## Hg4BeSe5 (space group I-4), hole-type charge carriers
r2SCAN + SOC results
remark: The undoped crystal's own electrons and holes change the coefficient by 10 μV/K or more up to 10¹⁹ per cm³ at 300 K, up to 10¹⁹ at 600 K and up to 10²⁰ at 900 K, and the second set's often at heavier doping and lower temperature too. Those values, of which some even have their sign reversed, hang on the gap, and on giving electrons and holes the same relaxation time. r2SCAN usually makes a gap too narrow. HSE06 gives these bands a gap of 0.50 eV
Seebeck coefficient α for a doping density of 1e+18/cm³ at 600 K: -76 μV/K
Seebeck coefficient α for a doping density of 1e+19/cm³ at 600 K: 138 μV/K
Seebeck coefficient α for a doping density of 1e+20/cm³ at 600 K: 218 μV/K
Seebeck coefficient α for a doping density of 1e+21/cm³ at 600 K: 93 μV/K

## InVSe3 (space group P21/m)
r²SCAN results
bulk/shear modulus ratio: 1.08
vl: 3.01 km/s
speed of sound (transverse waves): 1.94 km/s
mean acoustic wave velocity: 2.13 km/s
Debye temperature: 219 K
amorphous limit of the lattice thermal conductivity: 0.46 W/(m·K)

## NbCuTe2 (space group P21/m)
r²SCAN results
electronic DOS in a window of about ±0.2 eV centered on the Fermi energy: 0.314 states/eV per atom

## SrRh3Ge2 (space group P6/mmm)
r²SCAN results
remark: metallic, and in good metals electrons carry most of the heat
bulk/shear modulus ratio: 1.84
vl: 5.42 km/s
speed of sound (transverse waves): 3.04 km/s
mean acoustic wave velocity: 3.39 km/s
Debye temperature: 388 K
amorphous limit of the lattice thermal conductivity: 0.95 W/(m·K)

## Li2PmYS4 (space group P2/m)
r2SCAN shifted to the HSE06 gap results
RI (589 nm, ⊥ bc plane): 2.38
refractive index for 589 nm light polarised parallel to the b-axis: 2.50
refractive index for 589 nm light polarised parallel to the c-axis: 2.50

## Bi12GeO20 (space group I23)
r²SCAN results
ΔE_hull: 0.0 meV/atom
cohesive energy: 4.03 eV atom⁻¹
mass per unit volume: 9.10 g/cc
spin-orbit-corrected formation energy per atom: -1.208 eV atom⁻¹
lab value: density = 9.22 g/cm³

## Ba4CoAu (space group C2/m)
HSE results
atomic volume: 46.0 Å3/atom

## Gd3NbO7 (space group Cmcm)
r²SCAN results
average Bader charge of Gd: 2.18 e
average Bader charge of Nb: 2.88 e
average Bader charge of O: -1.35 e

## cubic PdCu3(111)/antifluorite Na2Te(111) interface
r2SCAN+rVV10 results
minimum atom–atom distance between film and substrate: 2.78 angstrom
interface dipole potential: 2.46 eV

## Li3Tl3HgBr8 (space group R-3m)
r2SCAN+rVV10 results
ΔE_hull: 54 meV/atom
cohesive energy: 2.78 eV atom⁻¹
mass per unit volume: 5.72 g/cc
spin-orbit-corrected formation energy per atom: -1.107 eV atom⁻¹

## Sr2Pt2ZnAl (space group Ibam)
r²SCAN results
N_4d(EF) of Sr in states/(eV·Sr atom): 0.40
N_5d(EF) of Pt in states/(eV·Pt atom): 0.20
N_3d(EF) of Zn in states/(eV·Zn atom): 0.007
N_3p(EF) of Al in states/(eV·Al atom): 0.63

## KOsCl6 (space group C2/c)
r2SCAN+rVV10 results
calculated direct band gap: 1.19 eV
calculated Eg^SOC: 1.00 eV

## LiSr2Si3 (space group Fddd), negative charge carriers (e⁻)
r2SCAN + SOC results
remark: The undoped crystal's own electrons and holes change the coefficient by 10 μV/K or more up to 10²⁰ per cm³ at 300 K, up to 10²⁰ at 600 K and up to 10²¹ at 900 K, and the second set's often at heavier doping and lower temperature too. Those values, of which some even have their sign reversed, hang on the gap, and on giving electrons and holes the same relaxation time. r2SCAN usually makes a gap too narrow. HSE06 gives these bands no gap
peak thermoelectric power factor per relaxation time at 300 K: 12 ×10¹⁰ W/(m K² s)
peak thermoelectric power factor per relaxation time at 600 K: 35 ×10¹⁰ W/(m K² s)
peak thermoelectric power factor per relaxation time at 900 K: 45 ×10¹⁰ W/(m K² s)

## Sc4C2AsS (space group P-6m2)
r²SCAN results
average Bader charge of Sc: 1.74 e
average Bader charge of C: -2.17 e
average Bader charge of As: -1.23 e
average Bader charge of S: -1.38 e

## RbAg2PS4 (space group I-42m)
r²SCAN results
r²SCAN energy gap without spin-orbit interaction: 1.61 eV

## BaAmCl6 (space group R-3)
r2SCAN+rVV10 results
heat of formation: -2.27 eV atom⁻¹

## lautite (CuAsS), at 600 K
r²SCAN results
κph ∥ a: 3.5 W/(m·K)
κ_lat (b axis): 4.3 W/(m·K)
κ_lat (c axis): 3.6 W/(m·K)

## RbCdIrBr6 (space group P312)
GGA-PBEsol results
stiffness matrix element C44: 5.51 GPa
max. Γ phonon freq. (computed cell): 227.8 1/cm
Poisson's ratio (Voigt–Reuss–Hill average): 0.323
longitudinal sound velocity vl (polycrystalline): 2.229 km/s
polycrystalline transverse sound velocity: 1.141 km/s
elastic-constant Debye temperature TD: 117.4 K

## Hf5TaC6 (space group C2/m), Hf and Ta on each other's sites, charge: 0
r²SCAN results
ΔE for site exchange of a nearby atom pair: 0.08 eV

## 1T-hafnium disulfide
r²SCAN results
fixed-lattice dE_VBM/dT at 300 K: 0.09 meV/K
zero-point renormalization of the valence band maximum at fixed lattice parameters: 67 meV
valence band edge shift at 300 K (fixed lattice): 78 meV

## AuCuHgGeS4 (space group I-4), on the lattice of AuCuHgSiS4
r²SCAN results
nearest-neighbor distance averaged over all atoms: 2.308 angstrom
mean distance between the germanium site and the 4 closest atoms: 2.236 angstrom

## CeAm2N3 (space group Immm)
r²SCAN results
avg. Im ε_inter for λ from 800 to 2500 nm: 18

## Hf2RhIn (space group P4/mmm)
r²SCAN results
Drude plasma frequency: 3.65 eV
√⟨v_F²⟩: 3.92 ×10⁵ m/s
interconnect figure of merit ρλ: 15.4 ×10⁻¹⁶ Ω m²
ωp,min: 3.58 eV
maximum plasma frequency: 3.81 eV
product of resistivity and electron mean free path along the most favourable axis: 15.2 ×10⁻¹⁶ Ω m²

## Ba5Ga6O14 (space group Cmc21)
r²SCAN results
remark: signs depend on the cell's orientation
electronic contribution to the electro-optic coefficient r42: 0.08 pm/V
electronic contribution to the electro-optic coefficient r33: -0.04 pm/V
electronic contribution to the electro-optic coefficient r13: -0.03 pm/V
electronic contribution to the electro-optic coefficient r51: -0.03 pm/V
electronic contribution to the electro-optic coefficient r23: 0.08 pm/V

## Y3InO6 (space group R-3), N substituting for O (N_O), site 18f at 0.03 0.21 0.4
r2SCAN with HSE06 band edges results
zero-phonon transition energy for electron capture by the q = 0 defect: 2.92 eV
dFC (electron capture, initial charge state 0): 0.92 eV
average phonon energy for electron capture in charge state 0: 50 meV
lower bound on the HR factor for electron capture at charge 0: 18.5
free-to-bound emission peak (radiative electron capture, initial q = 0): 2.00 eV

## tetragonal Ba3In2O6(001)/hexagonal GaS(0001) interface
r2SCAN+rVV10 results
ideal work of separation (W_sep): 0.34 J m-2
minimum atom–atom distance between film and substrate: 3.30 angstrom
interface dipole potential: -0.20 eV

## Sc6GaAs2S3 (space group C2/m)
r²SCAN results
electric field gradient Vzz at Ga: 6.56 ×10²¹ V/m²
ηQ(Ga): 0.51
absolute value of eQV_zz/h at the gallium nucleus: 27.1 MHz
highest Ga NQR frequency: 14.1 MHz
electric field gradient Vzz at As: -0.72 ×10²¹ V/m²
ηQ(As): 0.74

## ordered Mg0.5Zn0.5Se (space group Cm), Zn vacancy (V_Zn), site 2a at 0.75 0 0.25
HSE results
remark: further charges may be stable
(2+/0) transition level above the valence band: 0.64 eV
(2+/0) transition level below the conduction band: 2.36 eV
(0/1-) acceptor level above the valence band: 0.97 eV
(0/1-) acceptor level below the conduction band: 2.03 eV
(1-/2-) double acceptor level above the valence band: 1.19 eV
(1-/2-) double acceptor level below the conduction band: 1.81 eV

## CaFeIrP2 (space group I-4m2), Sb substituting for P (Sb_P), 1 in 10
optPBE-vdW results
electronic DOS in a window of about ±0.4 eV centered on the Fermi energy: 0.455 states/eV per atom

## Sc3NiIn (space group P63/mmc)
r²SCAN results
N_3d(EF) of Sc in states/(eV·Sc atom): 0.58
N_3d(EF) of Ni in states/(eV·Ni atom): 0.17
N_5s(EF) of In in states/(eV·In atom): 0.016
N_5p(EF) of In in states/(eV·In atom): 0.24

## BiGaTe (space group Pm)
r2SCAN + SOC results
energy separation of the spin-split valence bands: 120 meV
valence-band spin-splitting constant: 2.2 eV Å
conduction-electron spin splitting: 210 meV

## SrYCuS3 (space group P21/m)
r²SCAN results
electric field gradient Vzz at Sr: 1.71 ×10²¹ V/m²
ηQ(Sr): 0.11
absolute value of eQV_zz/h at the strontium nucleus: 12.6 MHz
highest Sr NQR frequency: 2.10 MHz
electric field gradient Vzz at Y: -1.43 ×10²¹ V/m²
ηQ(Y): 0.86